DFT results

LDA gives alpha-gallium(III) phosphate (space group P3_121, trigonal) a volume of the unit cell (Z = 3) of 221.6 Å³ and a volume per atom of 12.31 Å³. HSE06 gives orthorhombic S2SeZn3 (space group Imm2, orthorhombic) a volume of the unit cell (12 atoms) of 251.6 Å³. PET-OMat-S (machine-learned potential) gives tetragonal LaOsSi3 (space group I4mm, tetragonal) a volume of the unit cell (Z = 2) of 184.8 Å³. PBEsol gives tetragonal BiGa2Mg5 (space group I4/mmm, tetragonal) a volume of the unit cell of 343.2 Å³ and a number of formula units Z of 2. PBEsol gives rhombohedral F2NiPt (space group R-3m, rhombohedral) a volume of the unit cell (hexagonal axes) of 183.1 Å³ and a number of formula units Z of 3. PET-OMat-S (machine-learned potential) predicts that NbWMo2 (space group Cmmm) has a volume of the unit cell (8 atoms) of 131.6 Å³. LDA gives rhombohedral Ga2InTe2 (space group R3m, rhombohedral) a volume of the unit cell (hexagonal axes) of 379.9 Å³ and a number of formula units Z of 3. r2SCAN gives PdAsSe (space group P213) a volume of the unit cell (12 atoms) of 231.9 Å³. OFR2 predicts that monoclinic Br2Cl4KMgSb (space group C2, monoclinic) has a volume of the unit cell (Z = 2) of 534.1 Å³. PBE gives zinc blende cadmium(II) telluride (space group F-43m, cubic) a volume of the unit cell of 292.6 Å³ and a number of atoms in the cell of 8. EAM (force field) gives tetragonal gold (space group I4/mmm, tetragonal) a volume of the unit cell (2 atoms) of 34.45 Å³. r²SCAN+rVV10 gives AgGdTe2 (space group P3m1) a volume of the unit cell (4 atoms) of 126.6 Å³ and a volume per atom of 31.65 Å³.